{"formula": "Tl2Cu2ThSe4", "sg": "C2/m", "xc": "r2SCAN+rVV10", "Th-site Vzz [×10²¹ V/m²]": 9.09, "EFG asymmetry parameter η at the Th site": 0.08, "magnitude of e²qQ/h at the Th site [MHz]": 683, "max. NQR freq. (Th) [MHz]": 205}
{"formula": "Zr4NiCo", "sg": "I422", "xc": "DFT-LDA", "remark": "doubtful: it includes the strain energy of another functional's geometry", "heat of formation [eV/atom]": -0.29}
{"formula": "ZnGe(PO4)2", "sg": "C2/m", "xc": "r2SCAN+rVV10", "heat of formation [eV/atom]": -2.17}
{"formula": "Cs4KMn3Br12", "sg": "Im-3m", "xc": "r2SCAN+U+rVV10", "heat of formation [eV/atom]": -1.61}